Crystal; Symmetry; Case; Method; Remark; Result
InAlSb2; I-42d; at 300 K; r2SCAN+rVV10; -; "lattice thermal conductivity 15 W/(m·K); isotopically pure lattice thermal conductivity 15 W/(m·K); κL at 100 nm grain size 4.3 W/(m·K); lattice thermal diffusivity 12 mm²/s; constant-volume volumetric heat capacity ρc_v 1.23 MJ/(m³ K); heat-capacity-weighted mean anharmonic linewidth relative to frequency (%) 0.60"
NaHoCl4; P2/c; -; r2SCAN+rVV10; -; atomic volume 26 Å³ per atom
Cu3MnS4; #31; -; DFT-HSE06; -; computed VBM–CBM gap 0.0 eV
Mg2CdO3; #9; conduction electrons; HSE06 + SOC; -; "Seebeck coefficient α for a doping density of 1e+18/cm³ at 900 K -496 μV K⁻¹; Seebeck coefficient α for a doping density of 1e+19/cm³ at 900 K -301 μV K⁻¹; Seebeck coefficient α for a doping density of 1e+20/cm³ at 900 K -127 μV K⁻¹"
NaMnBO3; #15; -; r2SCAN+U; -; magnetic moment 0.0 Bohr magnetons per atom
K2TlCrCl8; #10; -; r2SCAN+U+rVV10; -; "magnitude of ms(Cr) with SOC 2.71 μB; net μ_spin (SOC) 3.00 μB per formula unit"
Mo2Cr3Fe; #166; -3% uniaxial strain parallel to [11-20]; PET-OMat-S (machine-learned potential); -; atomic volume 13 Å³ per atom
Cs2SiTeS2; #12; -; r2SCAN+rVV10 shifted to the HSE06 gap; -; "direct absorption onset at α = 1 μm⁻¹ 3.51 eV; computed blueshift of the absorption onset from the bandgap 0.26 eV; direct absorption onset at α = 10 μm⁻¹ 4.05 eV; direct optical absorption coefficient α at λ = 589 nm 0.00 per μm; theoretical maximum power conversion efficiency of a 0.5 μm thick solar cell from direct absorption 1.1 %"
Ba4MnSb4; #137; -; r2SCAN+rVV10; -; "Fermi-level DOS projected onto Ba 5d orbitals (per eV per Ba atom) 0.24; Fermi-level DOS projected onto Mn 3d orbitals (per eV per Mn atom) 0.19; Fermi-level DOS projected onto Sb 5s orbitals (per eV per Sb atom) 0.011; Fermi-level DOS projected onto Sb 5p orbitals (per eV per Sb atom) 0.75"
LiBaScF6; #163; -; r2SCAN shifted to the HSE06 gap; -; "ordinary refractive index at 589 nm 1.46; c-axis refractive index at 589 nm 1.47"
Na3Ba7Rh2; Cmmm; -; DFT-r2SCAN; -; "Vzz at the Rh nucleus 3.65 ×10²¹ V/m²; Rh-site field-gradient asymmetry parameter 0.12"
ZrAl8C7; #166; -; HSE06 + SOC; -; "ratio of a-axis electrical conductivity to relaxation time at 300 K without doping 0.026 ×10¹⁸ per Ω m s; ratio of a-axis electrical conductivity to relaxation time at 600 K without doping 1.2 ×10¹⁸ per Ω m s; ratio of a-axis electrical conductivity to relaxation time at 900 K without doping 5.1 ×10¹⁸ per Ω m s"
La6MoO12; #148; carbon on the oxygen site (C_O), Wyckoff position 18f (0.04, 0.18, 0.89); r2SCAN with HSE06 band edges; -; "zero-phonon line for electron capture in charge state +3 2.25 eV; relaxation energy E_rel (electron capture, initial charge +3) 1.17 eV; mean energy of the phonons coupled to electron capture by a center of charge +3 79 meV; Huang–Rhys factor (lower bound) for electron capture in the +3 charge state 14.9; photoluminescence peak energy for radiative recombination of a conduction-band electron with the defect in charge state +3 1.08 eV"
TiNbV4; #216; same cell size and shape as TiNbCr4; SCAN; -; N(E) within ~0.2 eV of EF 1.565 states/eV per atom
MgAg3ZnGa; P21/m; -; DFT-r2SCAN; -; "Fermi-level DOS projected onto Ag 4d orbitals (per eV per Ag atom) 0.036; Fermi-level DOS projected onto Zn 3d orbitals (per eV per Zn atom) 0.006; Fermi-level DOS projected onto Ga 4s orbitals (per eV per Ga atom) 0.087; Fermi-level DOS projected onto Ga 4p orbitals (per eV per Ga atom) 0.30"
NbMo4Si; #38; -; DFT-PBEsol; without LO-TO splitting; highest phonon wavenumber at q = 0 (without LO–TO splitting) 308 cm-1
BaMnIn2I6; #146; -; r2SCAN+U+rVV10; -; largest sphere-integrated spin magnetisation 4.63 μB
NiNpMoO6; P-31c; -; r2SCAN+U; -; "hull distance 190 meV per atom; theoretical density 7.74 g/cc"
Nd4Rh4Ge3; #15; -; DFT-r2SCAN; -; atomic volume 21 Å³ per atom
PtIn6Bi2; #189; -; r2SCAN+rVV10; -; "real part of the dielectric function at 633 nm -18; absorptive part ε2 of the complex permittivity for 633 nm light 31"
SrRuOsO6; P312; -; DFT-r2SCAN; -; "vibrational contribution to the free energy at 50 K 66 meV per atom; vibrational contribution to the free energy at 100 K 64 meV per atom; vibrational contribution to the free energy at 200 K 54 meV per atom; vibrational contribution to the free energy at 298 K 37 meV per atom; vibrational contribution to the free energy at 600 K -52 meV per atom; vibrational contribution to the free energy at 1000 K -225 meV per atom"
alpha-quartz SiO2; P3221; interstitial H next to interstitial O; DFT-r2SCAN; -; "pairing energy (isolated defects minus complex) for (H_i–O_i)⁺ formed from H_i⁺ + O_i⁰ 0.43 eV; pairing energy (isolated defects minus complex) for (H_i–O_i)⁰ formed from H_i⁺ + O_i⁻ 2.31 eV; pairing energy (isolated defects minus complex) for (H_i–O_i)⁻ formed from H_i⁺ + O_i²⁻ 4.09 eV"
YCo; #194; -; DFT-HSE06; -; "N(E) within ~0.2 eV of EF 0.469 states/eV per atom; spin polarization near the Fermi level -9.78 %; maximum site-projected spin moment 1.669 μB"
ordered TlBr0.8Cl0.2; #71; -; r2SCAN+rVV10 shifted to the HSE06 gap; -; "long-wavelength index of refraction 2.19; ε_inf 4.78; refractive index n (λ = 589 nm) 2.31; double refraction at long wavelengths 0.001; birefringence value (Δn) at λ = 589 nm 0.002; reciprocal dispersive power 11"